First-principles data

Q: What does vdW-DF3-opt2 give for D8m Cr5Si3?
A: The conventional cell volume (32 atoms) is 371.5 Å³.

Q: What does GGA-PBEsol give for Ba2SrFeO6 in Fm-3m?
A: The conventional cell volume is 585.0 Å³ and the number of formula units Z is 4.

Q: What does r2SCAN meta-GGA give for SrCaF4 in P4/mmm?
A: The conventional cell volume (18 atoms) is 266.0 Å³.

Task: estimate the GGA-PBEsol result for Ti8Si2CN3 in Cm.
Answer: conventional cell volume (Z = 2) 335.6 Å³ and volume per atom 11.99 Å³

Task: estimate the optPBE-vdW result for AgSn in Cmcm.
Answer: conventional cell volume (Z = 4) 185.1 Å³

Task: estimate the r2SCAN meta-GGA result for Mg2Ga2O5 in C2/m.
Answer: conventional cell volume 1427 Å³ and number of atoms in the cell 144

Q: What does SevenNet-l3i5 (machine-learned potential) give for Sr2RhPtSi2 in P-4m2 (remark: doubtful: it relaxed to a cell whose proportions differ from the given one's by over 8%)?
A: The conventional cell volume is 151.7 Å³, the number of formula units Z is 1 and the volume per atom is 25.29 Å³.

Q: What does GGA-PBEsol give for Nb2S3 in P21/m?
A: The conventional cell volume is 172.7 Å³ and the number of formula units Z is 2.

Task: estimate the PET-MAD-S 1.6 (machine-learned potential) result for BaPd5 in P6/mmm.
Answer: conventional cell volume (Z = 1) 115.6 Å³ and volume per atom 19.27 Å³

Task: estimate the GGA-PBEsol result for SmPdTl in P-62m.
Answer: conventional cell volume 200.1 Å³ and number of formula units Z 3

Task: estimate the r2SCAN+rVV10 result for Ca2GeS3 in P-3m1.
Answer: conventional cell volume 131.8 Å³ and number of atoms in the cell 6

Task: estimate the r2SCAN+rVV10 result for Cs2Te (caesium telluride) in P6_3/mmc.
Answer: conventional cell volume 280.7 Å³, number of formula units Z 2 and volume per atom 46.78 Å³

Q: What does r2SCAN+rVV10 give for I4O10 (diiodine pentoxide) in P-1?
A: The conventional cell volume (Z = 1) is 231.3 Å³.

Q: What does GGA-PBEsol give for HgZnTe2 in R3m?
A: The conventional cell volume (hexagonal axes) is 372.0 Å³, the number of formula units Z is 3 and the volume per atom is 31.00 Å³.

Task: estimate the LAK result for CsI in Fm-3m.
Answer: conventional cell volume (Z = 4) 466.8 Å³

Task: estimate the r2SCAN meta-GGA result for SrZnIn in P6_3/mmc.
Answer: conventional cell volume 165.2 Å³ and number of atoms in the cell 6

Task: estimate the r2SCAN meta-GGA result for Ca2LuY2Co5C5 in Pmmm.
Answer: conventional cell volume 462.9 Å³, number of atoms in the cell 30 and volume per atom 15.43 Å³

Q: What does PET-OMAD-S (machine-learned potential) give for NiCu2Zn in P4/mmm?
A: The conventional cell volume is 45.61 Å³, the number of formula units Z is 1 and the volume per atom is 11.40 Å³.

Q: What does r2SCAN+rVV10 give for CaPoI in P4/nmm?
A: The conventional cell volume (Z = 2) is 203.9 Å³.

Task: estimate the r2SCAN meta-GGA result for EuSi (europium monosilicide) in Cmcm.
Answer: conventional cell volume (8 atoms) 199.6 Å³

Q: What does GGA-PBE give for Li4CS6O in P31m?
A: The conventional cell volume is 189.5 Å³, the number of atoms in the cell is 12 and the volume per atom is 15.79 Å³.

Q: What does r2SCAN meta-GGA give for Er2CuSe in Cmcm?
A: The conventional cell volume (Z = 4) is 351.7 Å³ and the volume per atom is 21.98 Å³.

Task: estimate the GGA-PBE result for AlPb2TaO6 in Pmm2.
Answer: conventional cell volume (10 atoms) 125.7 Å³ and volume per atom 12.57 Å³

Task: estimate the r2SCAN meta-GGA result for Mg6Si2N in Fm-3m.
Answer: conventional cell volume 602.2 Å³, number of atoms in the cell 36 and volume per atom 16.73 Å³

Q: What does GGA-PBEsol give for RbGaTe2 in I-42d?
A: The conventional cell volume (16 atoms) is 585.0 Å³ and the volume per atom is 36.56 Å³.

Task: estimate the GGA-PBE result for Ni9S10 in P-3m1.
Answer: conventional cell volume (Z = 1) 317.7 Å³

Q: What does r2SCAN meta-GGA give for Sc4Co5Al in P4/mmm?
A: The conventional cell volume (Z = 1) is 146.8 Å³.

Task: estimate the GFN1-xTB (tight binding) result for SiC (silicon carbide) in Cm.
Answer: conventional cell volume (16 atoms) 190.6 Å³ and volume per atom 11.91 Å³

Q: What does r2SCAN meta-GGA give for Ag2SiO3 (silver metasilicate) in Cmc2_1?
A: The conventional cell volume is 322.8 Å³ and the number of formula units Z is 4.

Q: What does r2SCAN meta-GGA give for ZrRuIrSi2 in I-4m2?
A: The conventional cell volume (Z = 2) is 154.9 Å³.

Task: estimate the PET-OMAD-S (machine-learned potential) result for Cs2Y2S3Te in P3m1.
Answer: conventional cell volume 239.1 Å³ and number of atoms in the cell 8

Task: estimate the r2SCAN meta-GGA result for Sc3NiCu2Al3 in P-62m.
Answer: conventional cell volume (Z = 1) 146.1 Å³